First-principles data

r²SCAN predicts that Hg4Hf5N4 in P-6m2, No. 187 has a unit cell volume of 210.6 Å³ and a number of formula units Z of 1.
DFT-LDA gives NiO in P4/nmm, No. 129 a unit cell volume (4 atoms) of 38.03 Å³.
GGA-PBEsol gives NaICl2 in P6_3/mmc, No. 194 a unit cell volume of 255.3 Å³ and a number of atoms in the cell of 8.
MACE-MPA-0 (machine-learned potential) gives beta-Cu2P2O7 in C2/m, No. 12 a unit cell volume (22 atoms) of 260.7 Å³.
r²SCAN predicts that AgZn2BO4 in I-42m, No. 121 has a unit cell volume of 166.4 Å³ and a number of formula units Z of 2.
PET-OMat-S (machine-learned potential) predicts that Cd5S3Te2 in I-4m2, No. 119 has a unit cell volume of 598.2 Å³ and a number of formula units Z of 2.
PET-OMat-S (machine-learned potential) gives Hf3TiCu2 in Amm2, No. 38 a unit cell volume (12 atoms) of 215.2 Å³ and a volume per atom of 17.93 Å³.
r²SCAN gives In2PbI6 in R3, No. 146 a unit cell volume (hexagonal axes) of 1161 Å³, a number of atoms in the cell of 27 and a volume per atom of 42.99 Å³.
SOGGA gives Ta2Pt3 in Cmcm, No. 63 a unit cell volume of 315.0 Å³, a number of atoms in the cell of 20 and a volume per atom of 15.75 Å³.
GGA-PBEsol predicts that Zn4SSe3 in P-4m2 has a unit cell volume of 172.2 Å³, a number of atoms in the cell of 8 and a volume per atom of 21.53 Å³.
GGA-PBEsol predicts that InGa2P2As in I-4m2, No. 119 has a unit cell volume of 271.9 Å³ and a number of atoms in the cell of 12.
r2SCAN+rVV10 predicts that CoS2 in Pa-3 has a unit cell volume of 166.8 Å³, a number of formula units Z of 4 and a volume per atom of 13.90 Å³.